DFT results

[r2SCAN meta-GGA] cubic TiFeCuAl (F-43m): calculated band gap = 0.0 eV
[r2SCAN+rVV10] Sr3CaSb2 (Immm): reflectivity (450 nm) = 42 %, reflectivity (550 nm) = 31 %, reflectivity (633 nm) = 27 %, reflectivity (650 nm) = 26 %
[r2SCAN meta-GGA] amorphous CaTiMg (atomic ratio Ca:Ti:Mg = 68:20:12) (remark: a learned potential made the glass; the alloy has partly unmixed): density d = 1.84 g/cc
[r2SCAN meta-GGA] orthorhombic ScZr4 (Imma): formation energy per atom = 0.0 eV per atom